DFT-r2SCAN gives TiVS3 (R-3) a mh* (ab plane) of 0.80 m_e and an effective hole mass along the crystallographic c axis of 1.4 m_e.
DFT-r2SCAN gives La2RhPd3Al4 (P-4m2, #115) an average atomic basin volume of lanthanum from Bader analysis of 21.8 Å³, an average atomic basin volume of rhodium from Bader analysis of 25.8 Å³, an average atomic basin volume of palladium from Bader analysis of 28.7 Å³ and an average atomic basin volume of aluminum from Bader analysis of 9.7 Å³.
r2SCAN with spin–orbit coupling gives Ni6PdAl (P4/mmm) a total spin magnetisation (μ₀M_spin) of 0.43 T.
DFT-r2SCAN predicts that BaMn2P2 (I4/mmm, #139) has an E_form of -1.05 eV per atom.
r2SCAN+D3(BJ) predicts that TaPtSe3Te (Cm, #8) (-1.2% biaxial strain in the (100) plane) has a lowest zone-center optical phonon frequency (negative if imaginary) of 70.95 cm-1.
MACE-MPA-0 (machine-learned potential) predicts that cubic perovskite lead metagermanate has a polycrystalline longitudinal elastic wave velocity vl of 5.635 km s⁻¹, a vt (polycrystal) of 3.102 km s⁻¹ and a Debye temperature from elastic wave velocities of 449.8 K.
rVV10 predicts that SnGeS2 (P4/mmm, #123) has a K0 of 58 GPa.
r2SCAN+U gives SrMgV(PO4)2 (P-1, #2) (at 600 K) a lattice component of thermal conductivity (κl) of 1.6 W/m-K, a lattice thermal conductivity without isotope scattering of 1.6 W/m-K, a phonon thermal conductivity κph in grains of size 100 nm of 1.4 W/m-K, a phonon thermal diffusivity Dph of 0.52 mm²/s, a CV of 3.00 MJ/(m³ K) and a heat-capacity-weighted phonon–phonon linewidth in per cent of frequency of 5.5.
DFT-r2SCAN predicts that the (010) face of gadolinium niobate (GdNbO4) (P2/c, #13) (10.9 Å film) has a net spin moment of 1.17 μB per atom.
DFT-PBEsol predicts that ZnCu3S4 (P-43m) has an electronic DOS in a window of about ±0.4 eV centered on the Fermi energy of 0.662 states/eV per atom and a highest Γ-point phonon frequency of the simulation cell of 319.3 cm-1.
DFT-r2SCAN gives LaGaTiO5 (C2/c) a splitting of the top two valence bands of 0.01 eV.
DFT-HSE06 predicts that HgCdSe2 (Pmn21, #31) has a calculated smallest direct gap of 0.64 eV, a calculated band gap with SOC of 0.53 eV and a calculated minimum direct band gap with spin-orbit coupling of 0.53 eV.
r2SCAN+rVV10 gives C6H4LiNO3 (C2/c) a 44 component of the elastic stiffness tensor in Voigt notation of -0.1 GPa, a 55 component of the elastic stiffness tensor in Voigt notation of 13.1 GPa, a 66 component of the elastic stiffness tensor in Voigt notation of 5.7 GPa, a 15 component of the elastic stiffness tensor in Voigt notation of -11.5 GPa, a 25 component of the elastic stiffness tensor in Voigt notation of -0.8 GPa and a 35 component of the elastic stiffness tensor in Voigt notation of -9.1 GPa.
r2SCAN+D3(BJ) gives NbSeS (P-3m1, #164) (4 + 4 superlattice) an electronic DOS in a window of about ±0.4 eV centered on the Fermi energy of 0.530 states/eV per atom.
r2SCAN+rVV10 gives C11H17CdCl2N3 (P-1) a main component Vzz of the EFG tensor at Cd of 6.37 ×10²¹ V/m² and a cadmium electric field gradient (EFG) asymmetry parameter of 0.58.
DFT-r2SCAN gives LaAl4 (I4/mmm, #139) a spectral width of the hyperbolic regime of 0.00 eV and a ⟨ε2^inter⟩ (800–2500 nm) of 43.